{"formula": "monoclinic CuNbO3(110) deposited on orthorhombic Rb2S5(001)", "xc": "r2SCAN+rVV10 with HSE06 band edges", "valence offset (film less substrate) [eV]": -0.20, "conduction offset (film less substrate) [eV]": -0.71}
{"formula": "CsLuCdTe3", "sg": "Cmcm", "xc": "r2SCAN+rVV10", "elastic constant (C44) [GPa]": 9.9, "elastic constant (C55) [GPa]": 18.7, "elastic constant (C66) [GPa]": 14.7}
{"formula": "cubic MgPdYZn", "sg": "F-43m", "xc": "r2SCAN meta-GGA", "states at the Fermi level per eV per atom of its element (Y 4d)": 1.15, "states at the Fermi level per eV per atom of its element (Pd 4d)": 0.19, "states at the Fermi level per eV per atom of its element (Zn 3d)": 0.011}
{"formula": "trigonal Ba2I2Te", "sg": "P-3m1", "xc": "r2SCAN+rVV10", "field gradient Vzz (I) [×10²¹ V/m²]": -1.50, "field gradient's asymmetry (I)": 0.00, "quadrupole coupling size (I) [MHz]": 25.0, "highest NQR line (I) [MHz]": 7.49}
{"formula": "Hg2VO3(PO4)", "sg": "Cm", "xc": "r2SCAN meta-GGA", "electron mass (along b) [m_e]": 1.2, "electron mass (normal to the ab plane) [m_e]": 1.5, "electron mass (along a) [m_e]": 2.1}
{"formula": "cubic AuIn2Na3", "sg": "Fd-3m", "xc": "r2SCAN meta-GGA", "reflectance (450 nm) [%]": 53, "reflectance (550 nm) [%]": 54, "reflectance (633 nm) [%]": 65, "reflectance (650 nm) [%]": 66}
{"formula": "hexagonal yttrium fluoroselenide", "sg": "P-6m2", "xc": "HSE06 hybrid DFT", "theoretical band gap [eV]": 2.31}
{"formula": "trigonal Al3N4Sc", "sg": "P3m1", "xc": "vdW-DF2", "theoretical band gap [eV]": 2.95}